Computed values

Calculations on Nb2TiBa3O9 in P-3m1 with r²SCAN+U yield a maximum integrated spin magnetization within an atomic sphere of 0.27 μB. With DFT (r2SCAN), we obtain for LaPd2Si in R-3m (on the lattice of LaPd2Ga) a lowest zone-centre optic mode frequency (negative when imaginary) of 75.64 cm^-1. With DFT (r2SCAN), we obtain for CaAuGe in Pnma (remark: metallic, and in good metals electrons carry most of the heat) a ratio of bulk modulus to shear modulus of 1.78, a longitudinal elastic wave velocity (v_l) of 4.00 km/s, a v_t of 2.27 km/s, a Debye-averaged speed of sound of 2.52 km/s, a Debye temperature of 272 K and a κ_min of 0.62 W m-1 K-1. With PBEsol+DMFT, we obtain for hexagonal Ni3N (uniaxially strained by +0.5% along [1-100]) a calculated band gap of 0.0 eV. With r²SCAN+rVV10, we obtain for Cu3Te2O6Br2 in C2/m an effective electron mass in the b direction of 0.76 mₑ, an electron effective mass along a direction 5° from [101] of 2.6 mₑ and an electron effective mass along a direction 13° from [10−1] of 6.9 mₑ. Calculations on MgSr6Ba2 in P-6m2 with DFT (r2SCAN) yield a J_s of 0.024 T and a spin polarization P at the Fermi energy of 2 %. Calculations on O on Te's site in BeTe in F-43m (in the growth that favours it most) with r²SCAN with HSE06 band edges yield an energy of defect formation with the Fermi level at the gap centre of 3.92 eV. Calculations on MoRuCo in P63/mmc (+1.5% uniaxial strain along [1-100]) with vdW-DF2 yield a DOS within ~0.2 eV of E_F of 0.834 states/eV per atom, a strain energy of 2.843 meV per atom and a σ (uniaxial, tension positive) of 4.430 GPa. Calculations on GaV2C in R-3m with DFT (r2SCAN) (remark: metallic, and in good metals electrons carry most of the heat) yield an electronic heat conductivity λ_e at 300 K by the Wiedemann–Franz–Lorenz law of 30 W m-1 K-1, a ratio of bulk modulus to shear modulus of 1.72, a longitudinal elastic wave velocity (v_l) of 6.82 km/s, a v_t of 3.90 km/s, a Debye-averaged speed of sound of 4.34 km/s, a Debye temperature of 565 K and a κ_min of 1.6 W m-1 K-1. With DFT (r2SCAN), we obtain for IrRhY2Si4 in Amm2 a bulk modulus of 137 GPa. With r²SCAN+rVV10 with HSE06 band edges, we obtain for Li on Mg's site in Ca5MgTe6 in C2/m (in the growth that favours it most) an energy of defect formation with the Fermi level at the gap centre of -0.31 eV. With DFT (r2SCAN), we obtain for AgYBaS3 in Cmcm a V/N of 24 Å³/atom.